Simulation summary

Ag2Ca5Pt2 [Cmce] by DFT-r2SCAN -> imaginary dielectric function ε_2 (interband only) at 0.5 eV 62, imaginary dielectric function ε_2 (interband only) at 0.75 eV 46, imaginary dielectric function ε_2 (interband only) at 1 eV 33, imaginary dielectric function ε_2 (interband only) at 1.25 eV 21, imaginary dielectric function ε_2 (interband only) at 1.5 eV 14, imaginary dielectric function ε_2 (interband only) at 2 eV 9.7
Sc2SnP [R-3m] by DFT-HSE06 -> ΔE_f -1.18 eV/atom
GaV7 [I4/mmm] by DFT-r2SCAN -> mean net atomic charge of V from Bader analysis 0.15 e, mean net atomic charge of Ga from Bader analysis -1.07 e
Pd3PtZn4 [Pmmm] by DFT-r2SCAN -> imaginary dielectric function ε_2 (interband only) at 3 eV 8.8, imaginary dielectric function ε_2 (interband only) at 5 eV 6.8
BL CrCuP2Se6 by r2SCAN+rVV10 -> interfacial normal stiffness 49.6 GPa/nm, k_s 11.1 GPa/nm, z_min(upper-layer nuclei) − z_max(lower-layer nuclei) 3.40 angstrom
Ca6Ni2Sr [Immm] by DFT-r2SCAN -> nearest-neighbour Ni–Ni distance 2.30 angstrom, distance between the nearest calcium and nickel atoms 2.86 angstrom, distance between the nearest strontium and calcium atoms 3.55 angstrom
hydrophilite (calcium chloride) by r2SCAN+rVV10 -> CBM effective mass 0.94 m0
CuHgInTe3 [Cm] by GW (G0W0 from HSE06) -> quasiparticle renormalization factor Z at the VBM 0.75, quasiparticle weight at the conduction band minimum 0.78
O8PuTh3 [R-3m] by r2SCAN shifted to the HSE06 gap -> theoretical excess of the optical onset over the energy gap 0.45 eV, direct absorption onset at α = 10 μm⁻¹ 3.47 eV, linear absorption coefficient (direct transitions, 589 nm) 0.00 per μm, ideal PCE at 0.5 μm absorber thickness (direct transitions only) 3.9 %
RbMnCmWO6 [P21] by r2SCAN+U -> distance between the nearest tungsten and oxygen atoms 1.79 angstrom, distance between the nearest manganese and oxygen atoms 2.06 angstrom, closest curium–oxygen separation 2.33 angstrom, distance between the nearest rubidium and oxygen atoms 2.77 angstrom
AgEuH6Ir [F-43m] by DFT-r2SCAN -> mean Bader basin volume V_Bader of Eu 18.2 Å^3, mean Bader basin volume V_Bader of Ir 16.8 Å^3, mean Bader basin volume V_Bader of Ag 19.1 Å^3, mean Bader basin volume V_Bader of H 6.6 Å^3
amorphous Nb61Ti39 oxide by r2SCAN+rVV10 (remark: a learned potential made the glass; this method failed its lab check; its conductivities tend to be low) -> Allen–Feldman thermal conductivity κ_AF at T = 100 K 0.445 W/(m K), Allen–Feldman thermal conductivity κ_AF at T = 150 K 0.621 W/(m K), Allen–Feldman thermal conductivity κ_AF at T = 200 K 0.747 W/(m K), Allen–Feldman thermal conductivity κ_AF at T = 250 K 0.838 W/(m K), Allen–Feldman thermal conductivity κ_AF at T = 400 K 0.992 W/(m K), Allen–Feldman thermal conductivity κ_AF at T = 500 K 1.04 W/(m K)